Computed values

[r2SCAN meta-GGA] Au-substituted CuSn (4 of 10 Cu sites): volume change vs. the unreacted elements = -2.15 %, formation enthalpy ΔHf = -0.1199 eV/atom, reaction energy for formation from competing phases = -0.0067 eV/atom
[r2SCAN meta-GGA] Ag-substituted AuGa2 (1 of 7 Au sites): volume change vs. the unreacted elements = 1.87 %, formation enthalpy ΔHf = -0.180 eV/atom, reaction energy for formation from competing phases = 0.013 eV/atom
[r2SCAN meta-GGA] AuSn with 5/10 substitution of Au atoms by Pd and 1/10 substitution of Sn atoms by Zn: volume change vs. the unreacted elements = -1.47 %, formation enthalpy ΔHf = -0.3728 eV/atom, reaction energy for formation from competing phases = 0.0139 eV/atom
[r2SCAN meta-GGA] Co2Al5 with 2/8 substitution of Co atoms by Fe and 2/20 substitution of Al atoms by Ga: volume change vs. the unreacted elements = -7.72 %, formation enthalpy ΔHf = -0.348 eV/atom, reaction energy for formation from competing phases = 0.0029 eV/atom
[r2SCAN meta-GGA] Pd3Sn with 2/15 substitution of Pd atoms by Pt and 2/5 substitution of Sn atoms by Bi: volume change vs. the unreacted elements = -13.26 %, formation enthalpy ΔHf = -0.4039 eV/atom, reaction energy for formation from competing phases = 0.0066 eV/atom
[r2SCAN meta-GGA] CuSn with Zn on 5 of 10 Cu sites and In on 4 of 10 Sn sites: volume change vs. the unreacted elements = -0.634 %, formation enthalpy ΔHf = -0.0313 eV/atom, reaction energy for formation from competing phases = 0.029 eV/atom
[r2SCAN meta-GGA] Ag9In4 with 7/36 substitution of Ag atoms by Ni and 3/16 substitution of In atoms by Al (remark: it fails the test of stability): volume change vs. the unreacted elements = -6.24 %, formation enthalpy ΔHf = -0.0592 eV/atom, reaction energy for formation from competing phases = 0.086 eV/atom
[r2SCAN meta-GGA] CoSb: volume change vs. the unreacted elements = -17.4 %, formation enthalpy ΔHf = -8.00 kJ/mol, reaction energy for formation from competing phases = 11.2 kJ/mol, Young's modulus = 147 GPa, bulk modulus (K) = 100 GPa, rigidity modulus = 59 GPa
[r2SCAN meta-GGA] Au-substituted Cu9Al4 (4 of 36 Cu sites): volume change vs. the unreacted elements = -3.58 %, formation enthalpy ΔHf = -0.244 eV/atom, reaction energy for formation from competing phases = 0.00088 eV/atom
[r2SCAN meta-GGA] Ag3Sn with 5/18 substitution of Ag atoms by Fe and 3/6 substitution of Sn atoms by Sb (remark: it fails the test of stability): volume change vs. the unreacted elements = -5.88 %, formation enthalpy ΔHf = 0.1628 eV/atom, reaction energy for formation from competing phases = 0.1728 eV/atom
[r2SCAN meta-GGA] Fe-substituted Co2Al5 (2 of 8 Co sites): volume change vs. the unreacted elements = -6.28 %, formation enthalpy ΔHf = -0.367 eV/atom, reaction energy for formation from competing phases = -0.0079 eV/atom
[r2SCAN meta-GGA] Au5Sn with 2/20 substitution of Au atoms by Zn and 1/4 substitution of Sn atoms by Al (remark: it fails the test of stability): volume change vs. the unreacted elements = 0.0957 %, formation enthalpy ΔHf = -0.0985 eV/atom, reaction energy for formation from competing phases = 0.045 eV/atom
[r2SCAN meta-GGA] Pd8Al21 with 6/16 substitution of Pd atoms by Zn and 21/42 substitution of Al atoms by Ga (remark: it fails the test of stability): volume change vs. the unreacted elements = -4.35 %, formation enthalpy ΔHf = -0.255 eV/atom, reaction energy for formation from competing phases = 0.094 eV/atom
[r2SCAN meta-GGA] NiZn with In on 2 of 10 Zn sites: volume change vs. the unreacted elements = -9.93 %, formation enthalpy ΔHf = -0.2033 eV/atom, reaction energy for formation from competing phases = 0.0442 eV/atom
[r2SCAN meta-GGA] CuSn with 2/10 substitution of Cu atoms by Ag and 2/10 substitution of Sn atoms by Ga: volume change vs. the unreacted elements = -3.22 %, formation enthalpy ΔHf = -0.0169 eV/atom, reaction energy for formation from competing phases = 0.041 eV/atom
[r2SCAN meta-GGA] stoichiometric Pd7Ga3: volume change vs. the unreacted elements = -9.57 %, formation enthalpy ΔHf = -579.5 kJ/mol, reaction energy for formation from competing phases = 1.4 kJ/mol, Young's modulus = 147.700 GPa, bulk modulus (K) = 166.5 GPa, rigidity modulus = 54.6 GPa
[r2SCAN meta-GGA] Fe-substituted Ni3Sn4 (4 of 9 Ni sites): volume change vs. the unreacted elements = -10.26 %, formation enthalpy ΔHf = -0.1131 eV/atom, reaction energy for formation from competing phases = 0.0230 eV/atom
[r2SCAN meta-GGA] Pt3Pb: volume change vs. the unreacted elements = -10.98 %, formation enthalpy ΔHf = -45.56 kJ/mol, reaction energy for formation from competing phases = 13.36 kJ/mol, Young's modulus = 134.200 GPa, bulk modulus (K) = 192.0 GPa, rigidity modulus = 48.5 GPa
[r2SCAN meta-GGA] Sb-substituted AuSn (3 of 10 Sn sites): volume change vs. the unreacted elements = 0.628 %, formation enthalpy ΔHf = -0.135 eV/atom, reaction energy for formation from competing phases = 0.013 eV/atom
[r2SCAN meta-GGA] Pd2Al with Cu on 2 of 16 Pd sites and Sb on 2 of 8 Al sites: volume change vs. the unreacted elements = -8.86 %, formation enthalpy ΔHf = -0.680 eV/atom, reaction energy for formation from competing phases = 0.022 eV/atom
[r2SCAN meta-GGA] CuGa2 with Zn on 3 of 7 Cu sites and Bi on 6 of 14 Ga sites (remark: it fails the test of stability): volume change vs. the unreacted elements = -5.50 %, formation enthalpy ΔHf = 0.0861 eV/atom, reaction energy for formation from competing phases = 0.1388 eV/atom
[r2SCAN meta-GGA] AuSn with 5/10 substitution of Au atoms by Ag and 2/10 substitution of Sn atoms by Bi: volume change vs. the unreacted elements = 1.36 %, formation enthalpy ΔHf = -0.0803 eV/atom, reaction energy for formation from competing phases = 0.035 eV/atom
[r2SCAN meta-GGA] AuIn2 with Zn on 1 of 7 Au sites: volume change vs. the unreacted elements = 1.67 %, formation enthalpy ΔHf = -0.269 eV/atom, reaction energy for formation from competing phases = -0.0018 eV/atom
[r2SCAN meta-GGA] AuSn4 with 1/4 substitution of Au atoms by Pt and 4/16 substitution of Sn atoms by Sb (remark: it fails the test of stability): volume change vs. the unreacted elements = -0.554 %, formation enthalpy ΔHf = -0.112 eV/atom, reaction energy for formation from competing phases = 0.059 eV/atom
[r2SCAN meta-GGA] Ni-substituted Cu3Sn (3 of 30 Cu sites): volume change vs. the unreacted elements = -10.1 %, formation enthalpy ΔHf = -0.0192 eV/atom, reaction energy for formation from competing phases = 0.040 eV/atom
[r2SCAN meta-GGA] Al-substituted Au10In3 (2 of 6 In sites): volume change vs. the unreacted elements = -5.17 %, formation enthalpy ΔHf = -0.1505 eV/atom, reaction energy for formation from competing phases = 0.0188 eV/atom
[r2SCAN meta-GGA] Ag9In4 with 14/36 substitution of Ag atoms by Pt and 2/16 substitution of In atoms by Bi (remark: it fails the test of stability): volume change vs. the unreacted elements = -7.55 %, formation enthalpy ΔHf = -0.234 eV/atom, reaction energy for formation from competing phases = 0.090 eV/atom
[r2SCAN meta-GGA] Ni-substituted AuSb2 (2 of 8 Au sites): volume change vs. the unreacted elements = -8.55 %, formation enthalpy ΔHf = -0.0885 eV/atom, reaction energy for formation from competing phases = 0.0051 eV/atom
[r2SCAN meta-GGA] Zn-substituted AgAl (5 of 10 Ag sites): volume change vs. the unreacted elements = -0.654 %, formation enthalpy ΔHf = -0.00805 eV/atom, reaction energy for formation from competing phases = 0.010 eV/atom
[r2SCAN meta-GGA] AuSn4 with 1/4 substitution of Au atoms by Pt and 8/16 substitution of Sn atoms by Pb: volume change vs. the unreacted elements = 0.887 %, formation enthalpy ΔHf = -0.111 eV/atom, reaction energy for formation from competing phases = 0.045 eV/atom
[r2SCAN meta-GGA] Au5Sn with 4/20 substitution of Au atoms by Ag and 1/4 substitution of Sn atoms by Ga: volume change vs. the unreacted elements = -3.87 %, formation enthalpy ΔHf = -0.0592 eV/atom, reaction energy for formation from competing phases = 0.0073 eV/atom
[r2SCAN meta-GGA] PdIn with 1/10 substitution of Pd atoms by Co and 5/10 substitution of In atoms by Zn (remark: it fails the test of stability): volume change vs. the unreacted elements = -10.8 %, formation enthalpy ΔHf = -0.493 eV/atom, reaction energy for formation from competing phases = 0.063 eV/atom